With r2SCAN+D4, we obtain for Ca2CuO3 (space group Immm) a unit cell volume (12 atoms) of 147.6 Å³.
With r2SCAN+U, we obtain for MgCrO$_{6}$P (space group C2/m) a unit-cell volume of 387.7 Å³, a number of formula units Z of 4 and a volume per atom of 10.77 Å³.
With WC, we obtain for TaZnLi$_{2}$O$_{4}$ (space group P$\bar{6}$m2) a cell volume V (8 atoms) of 87.81 Å³.
With PBE, we obtain for TaPb$_{2}$AlO$_{6}$ (space group Amm2) a unit cell volume (20 atoms) of 251.5 Å³.